Compound  Space group  Method  Remark  Result
L12 Ni3Fe  Pm-3m  DFT-PBEsol  -  volume of the conventional unit cell (4 atoms) 42.39 Å³
CdHg3PbSe5  Imm2, #44  DFT (r2SCAN)  -  cell volume V (20 atoms) 627.6 Å³; volume per atom 31.38 Å³
ZnSc2Ga2O7  P6_3mc, #186  DFT (r2SCAN)  -  cell volume (24 atoms) 267.6 Å³; volume per atom 11.15 Å³
BaSb  P-6m2, #187  r2SCAN+rVV10  -  unit cell volume 170.9 Å³; number of atoms in the cell 4; volume per atom 42.73 Å³
SrRuO3  I4/mcm  PET-OMat-S (machine-learned potential)  -  volume of the conventional unit cell 248.3 Å³; number of formula units Z 4
RbLiCdS2  I-4m2  rSCAN  -  unit cell volume (10 atoms) 242.7 Å³
Nb3PtS8  P-3m1, #164  GFN1-xTB (tight binding)  -  volume of the unit cell 185.3 Å³; number of formula units Z 1
LiTlBaMgCrO4(AsO4)(PO4)  P-3, #147  DFT (r2SCAN)  -  cell volume (Z = 2) 496.3 Å³
TaAu2  Immm, #71  DFT (r2SCAN)  -  volume of the unit cell (Z = 2) 103.1 Å³; volume per atom 17.18 Å³
half-Heusler TiNiGe  -  DFT (r2SCAN)  -  conventional cell volume 177.4 Å³; number of atoms in the cell 12
W2SiO6  Pnma, #62  r2SCAN+U  -  volume of the conventional unit cell (Z = 4) 419.4 Å³; volume per atom 11.65 Å³
Pb4SSe3  C2/m, #12  GFN1-xTB (tight binding)  -  conventional cell volume 403.8 Å³; number of formula units Z 2; volume per atom 25.24 Å³
NiAl2  P2_1/m, #11  DFT (LDA)  -  unit cell volume (Z = 2) 76.34 Å³
YPd2Si2  I4/mmm, #139  DFT-PBE  -  volume of the conventional unit cell (Z = 2) 172.2 Å³
PbZnSSe  P-6m2, #187  DFT (LDA)  -  unit cell volume (Z = 2) 216.4 Å³
Hf2TcPd  Fm-3m, #225  r2SCAN+rVV10  -  unit cell volume 277.8 Å³; number of formula units Z 4
Mg4ZnS3Se2  R3m, #160  LDA+U  -  unit cell volume (hexagonal axes, 30 atoms) 671.6 Å³; volume per atom 22.39 Å³
Li4Se3S  P3m1, #156  DFT-PBEsol  -  conventional cell volume 144.1 Å³; number of formula units Z 1; volume per atom 18.02 Å³
Ca4HfSi4O14·5H2O  P1, #1  r2SCAN+rVV10  -  conventional cell volume (Z = 1) 390.6 Å³
Hf2Au  I4/mmm, #139  r2SCAN+rVV10  -  cell volume V 120.1 Å³; number of atoms in the cell 6
Bi2O2Se (bismuth oxyselenide)  I4/mmm, #139  SevenNet-0 (machine-learned potential)  -  unit cell volume (Z = 2) 190.8 Å³
InAl2PSb2  Cm  PET-OMat-S (machine-learned potential)  -  unit cell volume (12 atoms) 341.6 Å³
CaY2F8  C2/m, #12  DFT (LDA)  doubtful: it relaxed to a cell whose proportions differ from the given one's by over 8%  volume of the conventional unit cell (22 atoms) 316.3 Å³
OsIrTe4  P2/m, #10  rVV10  -  volume of the conventional unit cell (Z = 1) 156.4 Å³
BaCaAg4S4  C2/m, #12  DFT (LDA)  -  cell volume 415.9 Å³; number of formula units Z 2
CaPbTe2  P4/mmm, #123  DFT-PBEsol  -  volume of the unit cell 130.3 Å³; number of formula units Z 1
LaNi3Cu2  Cmmm, #65  DFT-PBEsol  -  conventional cell volume 169.5 Å³; number of atoms in the cell 12
BaScZn4  Pmmm, #47  DFT-PBEsol  -  unit cell volume (6 atoms) 123.9 Å³; volume per atom 20.64 Å³
BaAg2GeTe3Se  P1  r2SCAN+rVV10  -  volume of the conventional unit cell 245.0 Å³; number of formula units Z 1
AgNi6S8  R-3, #148  DFT (r2SCAN)  -  unit cell volume (hexagonal axes) 729.5 Å³; number of formula units Z 3
CuGaF4  R-3m, #166  SevenNet-l3i5 (machine-learned potential)  -  volume of the unit cell (hexagonal axes) 203.0 Å³; number of formula units Z 3
NaZr2Zn6  P6/mmm, #191  DFT (r2SCAN)  -  volume of the conventional unit cell 166.2 Å³; number of atoms in the cell 9